First-principles data

Formula & Space group & Functional & Result \\
\hline
potassium thallium lanthanum sulfide (KTl2LaS3) & P2_1/m & r2SCAN+rVV10 & unit cell volume (Z = 2) 432.7 Å³ \\
CSe2 & Pbcn & rVV10 & volume of the unit cell 343.7 Å³; number of atoms in the cell 12; volume per atom 28.64 Å³ \\
indium aluminum nitride (InAlN2) & P3m1 & GGA-PBEsol & cell volume 103.3 Å³; number of formula units Z 2; volume per atom 12.91 Å³ \\
La-Ni-Zn compound LaNi3Zn2 & Cmmm & SG4 & volume of the unit cell (Z = 2) 179.7 Å³ \\
Sc2Se2S & C2/m & r²SCAN & conventional cell volume 463.2 Å³; number of formula units Z 4; volume per atom 23.16 Å³ \\
Ga4N3P & P3m1 & PET-OMat-S (machine-learned potential) & unit cell volume (8 atoms) 109.7 Å³ \\
Ca2Mg10AlGa3 & C2 & GGA-PBEsol & unit cell volume 731.8 Å³; number of formula units Z 2 \\
Ba2AuO2Cl & R-3m & r²SCAN & volume of the unit cell (hexagonal axes, Z = 3) 468.0 Å³ \\